Simulation summary

Sc4CoCu2Ga in R-3m, no. 166 / r2SCAN / bulk modulus B0 90 GPa
Sr2Pd3O8 in C2/m, no. 12 / r2SCAN / bulk modulus B0 121 GPa
LaMg5Ag2 in Immm, no. 71 / r2SCAN / bulk modulus B0 49 GPa
Ta8Nb5 in P-1 / MACE-MPA-0 (machine-learned potential) / bulk modulus B0 183 GPa
minrecordite (CaZn(CO3)2) / r2SCAN / bulk modulus B0 106 GPa
rock-salt europium monoxide / PBE+D3 / bulk modulus B0 104 GPa [measured: bulk modulus 97 GPa (halite, 298 K, isothermal, K' fixed at 4)]
CaCu3Ni4O12 in Im-3, no. 204 / r2SCAN / bulk modulus B0 220 GPa
Sr5Fe5O14 in Pmmm, no. 47 / r2SCAN+U / bulk modulus B0 151 GPa